Calculated properties

| Compound | Symmetry | Functional | Result |
|---|---|---|---|
| Sb2SiTe4 | R-3m | r2SCAN+rVV10 | shear modulus μ 25.1 GPa; Young's modulus 60.3 GPa; lateral contraction ratio ν 0.20; density 6.12 g cm⁻³; hydrostatic bulk modulus 31.6 GPa; universal anisotropy 1.4 |
| Zn2Sn2As3Sb | P1 | SOGGA11 | calculated band-gap energy 0.00 eV |
| O7OsSm3 | Cmcm | DFT (r2SCAN) | shear modulus μ 81.3 GPa; Young's modulus 206 GPa; lateral contraction ratio ν 0.27; density 8.42 g cm⁻³; hydrostatic bulk modulus 142 GPa; universal anisotropy 0.36 |
| AsCoZr | F-43m | DFT (r2SCAN) | bulk modulus B 163 GPa |